{"formula": "BiCuOTe", "sg": "P4/nmm", "case": "electrons", "xc": "r2SCAN+SOC", "remark": "The undoped crystal's own electrons and holes change the coefficient by 10 μV/K or more up to 10²⁰ per cm³ at 300 K, up to 10²⁰ at 600 K and up to 10²¹ at 900 K, and the second set's often at heavier doping and lower temperature too. Those values, of which some even have their sign reversed, hang on the overlap, and on giving electrons and holes the same relaxation time. r2SCAN can close a real gap. HSE06 gives these bands a gap of 0.20 eV", "Seebeck coefficient at 900 K (doping 1e+18 per cm³) [μV/K]": -21, "Seebeck coefficient at 900 K (doping 1e+19 per cm³) [μV/K]": -24, "Seebeck coefficient at 900 K (doping 1e+20 per cm³) [μV/K]": -48, "Seebeck coefficient at 900 K (doping 1e+21 per cm³) [μV/K]": -94}
{"formula": "MgCdSi2As4", "sg": "I-4", "case": "-2.4% uniaxial strain along [110]", "xc": "PBEsol", "lowest optical phonon at the zone centre (negative if imaginary) [cm⁻¹]": 53.45}
{"formula": "CsRbTe", "sg": "P4/nmm", "case": "(001)-plane biaxial strain: +3%, cell clamped out of plane", "xc": "PBEsol+D3(BJ)-ATM", "lowest optical phonon at the zone centre (negative if imaginary) [cm⁻¹]": 40.92, "mean electronic relative permittivity": 3.602, "long-wavelength refractive index (mean over directions)": 1.898, "birefringence (extraordinary less ordinary index)": -0.004}
{"formula": "C₁₄H₁₈MgO₆", "sg": "P2₁/c", "xc": "r2SCAN+rVV10", "energy above hull [meV/atom]": 167, "cohesive energy [eV/atom]": 4.80, "density [g/cm³]": 1.52}
{"formula": "InGa₂Te₃", "sg": "C2/m", "case": "O(Te) defect, on the 4i (0.47, 0, 0.68) site", "xc": "r2SCAN+rVV10 with HSE06 band edges", "remark": "further charges may be stable", "zero phonon line (hole capture at charge -2) [eV]": 1.38, "relaxation energy (hole capture at charge -2) [eV]": 0.29, "mean phonon energy (hole capture at charge -2) [meV]": 16, "lower bound on the Huang Rhys factor (hole capture at charge -2)": 18.0, "classical barrier to nonradiative capture (hole capture at charge -2) [eV]": 1.05, "emission peak if radiative (hole capture at charge -2) [eV]": 1.10}
{"formula": "La₂TeO₆", "sg": "P2₁", "xc": "r2SCAN", "shear modulus [GPa]": 44, "Young's modulus [GPa]": 116}
{"formula": "SmPdGa", "sg": "Pnma", "case": "(001) surface, ending in Sm over Pd", "xc": "r2SCAN", "work function [eV]": 3.05}
{"formula": "Ca₃Cu₂Au₄", "sg": "C2/m", "xc": "r2SCAN", "computed band gap [eV]": 0.00}
{"formula": "Na₄Cr₃NpS₈", "sg": "R3̄m", "xc": "r2SCAN", "computed band gap [eV]": 0.31}
{"formula": "Li3MnAl3O7", "sg": "Cm", "xc": "r2SCAN+U", "largest atomic moment [μB]": 4.09, "magnetisation [T]": 0.00, "lead of parallel spins over the best other order [meV per magnetic atom]": -56}
{"formula": "CaYCuSeS₂", "sg": "Cmcm", "case": "holes", "xc": "HSE06+SOC", "Seebeck coefficient at 900 K (doping 1e+18 per cm³) [μV/K]": 710, "Seebeck coefficient at 900 K (doping 1e+19 per cm³) [μV/K]": 512, "Seebeck coefficient at 900 K (doping 1e+20 per cm³) [μV/K]": 316, "Seebeck coefficient at 900 K (doping 1e+21 per cm³) [μV/K]": 133}
{"formula": "BeScAlSe₄", "sg": "I4̄", "xc": "LDA", "formation energy [eV/atom]": -0.98}
{"formula": "RbTlB₂Cl₈", "sg": "P3̄", "xc": "r2SCAN+rVV10", "mean Bader basin volume (Rb) [Å³]": 28.6, "mean Bader basin volume (Tl) [Å³]": 31.5, "mean Bader basin volume (B) [Å³]": 2.5, "mean Bader basin volume (Cl) [Å³]": 29.6}
{"formula": "Y₆C₂O₂N", "sg": "C2/m", "xc": "r2SCAN", "field gradient Vzz (C) [×10²¹ V/m²]": 0.53, "field gradient's asymmetry (C)": 0.26, "field gradient Vzz (O) [×10²¹ V/m²]": -0.91, "field gradient's asymmetry (O)": 0.36, "quadrupole coupling size (O) [MHz]": 0.564, "highest NQR line (O) [MHz]": 0.165}
{"formula": "SnTeS₄", "sg": "P2/m", "xc": "BEEF-vdW", "lowest optical phonon at the zone centre (negative if imaginary) [cm⁻¹]": 50.80}
{"formula": "La₂O₂Se", "sg": "P3̄m1", "case": "V(Se) defect", "xc": "r2SCAN with HSE06 band edges", "zero phonon line (hole capture at charge +1) [eV]": 1.77, "relaxation energy (hole capture at charge +1) [eV]": 0.54, "mean phonon energy (hole capture at charge +1) [meV]": 33, "lower bound on the Huang Rhys factor (hole capture at charge +1)": 16.3, "classical barrier to nonradiative capture (hole capture at charge +1) [eV]": 0.70, "emission peak if radiative (hole capture at charge +1) [eV]": 1.23}
{"formula": "Ag₂Cd₃Cl₈", "sg": "C2/m", "xc": "r2SCAN+rVV10 shifted to the HSE06 gap", "refractive index at long wavelengths": 1.88, "electronic permittivity": 3.54, "refractive index at 589 nm": 1.92, "birefringence at long wavelengths": 0.037, "birefringence at 589 nm": 0.039, "Abbe number": 32}
{"formula": "CuNiFeF₆", "sg": "P4₂nm", "case": "evaluated at temperature T = 300 K", "xc": "r2SCAN+U", "lattice thermal conductivity [W/(m K)]": 3.6, "isotopically pure lattice thermal conductivity [W/(m K)]": 3.6, "lattice thermal conductivity in 100 nm grains [W/(m K)]": 3.1, "lattice thermal diffusivity [mm²/s]": 1.2, "isochoric heat capacity [MJ/(m³ K)]": 3.12, "heat capacity weighted anharmonic linewidth percent of frequency": 4.1}
{"formula": "Sr2Pt3AgGe4", "sg": "P-4m2", "xc": "r2SCAN", "computed band gap with spin-orbit coupling [eV]": 0.00}
{"formula": "K3RuO4F", "sg": "I4/mcm", "xc": "r2SCAN", "mean spins with what they induce (Ru) [μB]": 2}
{"formula": "MoAs₄", "sg": "C2/c", "xc": "r2SCAN", "mean Bader basin volume (Mo) [Å³]": 16.1, "mean Bader basin volume (As) [Å³]": 20.7}
{"formula": "MgSc₂Co", "sg": "P4/mmm", "xc": "LDA", "volume [Å³/atom]": 18.0}
{"formula": "MoSAt", "sg": "F4̄3m", "xc": "r2SCAN+rVV10", "volume [Å³/atom]": 24.8}
{"formula": "Mg₃Pd₂Au₂", "sg": "C2/m", "xc": "r2SCAN", "states at Fermi level with spin-orbit coupling [per eV per atom]": 0.31}